orthorhombic Hf₂Zn₃ [Cmcm] | r²SCAN | interband ε_2 at 0.5 eV: 61 | interband ε_2 at 0.75 eV: 40 | interband ε_2 at 1 eV: 25 | interband ε_2 at 1.25 eV: 17 | interband ε_2 at 1.5 eV: 17 | interband ε_2 at 2 eV: 12
Ag5PdSe5 [C2/m] | r²SCAN | interband ε_2 at 3 eV: 5.5 | interband ε_2 at 5 eV: 7.5
monoclinic Sr₂PdZnN [P2₁/m] | r²SCAN | interband ε_2 at 0.5 eV: 9.0 | interband ε_2 at 0.75 eV: 5.8 | interband ε_2 at 1 eV: 5.8 | interband ε_2 at 1.25 eV: 2.7 | interband ε_2 at 1.5 eV: 3.2 | interband ε_2 at 2 eV: 9.0
orthorhombic NiCu₃ [Pmmn] | r²SCAN | interband ε_2 at 0.5 eV: 31 | interband ε_2 at 0.75 eV: 33 | interband ε_2 at 1 eV: 33 | interband ε_2 at 1.25 eV: 29 | interband ε_2 at 1.5 eV: 24 | interband ε_2 at 2 eV: 19
Sc6Ru5Ge [Immm] | r²SCAN | interband ε_2 at 0.5 eV: 100 | interband ε_2 at 0.75 eV: 67 | interband ε_2 at 1 eV: 33 | interband ε_2 at 1.25 eV: 23 | interband ε_2 at 1.5 eV: 18 | interband ε_2 at 2 eV: 14
Ti2WP2 [P4/mbm] | r²SCAN | interband ε_2 at 3 eV: 13 | interband ε_2 at 5 eV: 10
orthorhombic Sc₂Ni₃Zn₄ [Fmmm] | r²SCAN | interband ε_2 at 3 eV: 12 | interband ε_2 at 5 eV: 6.2
cubic MgNi₂Al [Fm-3m] | r²SCAN | interband ε_2 at 3 eV: 9.1 | interband ε_2 at 5 eV: 6.2
trigonal Sr₂Rh₁₂P₇ [P-3] | r²SCAN | interband ε_2 at 3 eV: 13 | interband ε_2 at 5 eV: 6.4
tetragonal Fe₂NiPt₃ [P4/mmm] | r²SCAN | interband ε_2 at 0.5 eV: 49 | interband ε_2 at 0.75 eV: 32 | interband ε_2 at 1 eV: 26 | interband ε_2 at 1.25 eV: 24 | interband ε_2 at 1.5 eV: 25 | interband ε_2 at 2 eV: 27
tetragonal TaNbRh₂ [P4/mmm] | r²SCAN | interband ε_2 at 0.5 eV: 43 | interband ε_2 at 0.75 eV: 25 | interband ε_2 at 1 eV: 20 | interband ε_2 at 1.25 eV: 17 | interband ε_2 at 1.5 eV: 17 | interband ε_2 at 2 eV: 34
orthorhombic BaAg₂SbTe₄ [I222] | r²SCAN+rVV10 | interband ε_2 at 0.5 eV: 4.1 | interband ε_2 at 0.75 eV: 3.9 | interband ε_2 at 1 eV: 7.5 | interband ε_2 at 1.25 eV: 7.4 | interband ε_2 at 1.5 eV: 11 | interband ε_2 at 2 eV: 9.8